- LiBe3AlS5 [Pna21]: DFT-r2SCAN magnetic moment per atom 0.00 μB/atom